Calculations on SrLaRhTiO6 (space group P21) (gap: HSE06, wavelength: 193, period: 100, width: 30, height: 150) with Meep, on r2SCAN with the gap of HSE06 yield a wire-grid polarizer extinction ratio at 193 nm of 36.3 dB and a WGP transmission T (λ = 193 nm) of 23 %.
With Meep, on r2SCAN with the gap of HSE06, we obtain for Gd2Y2O4TeF2 (space group I4/mmm) a wire-grid polarizer extinction ratio at 193 nm of 50.2 dB and a WGP transmission T (λ = 193 nm) of 28 %.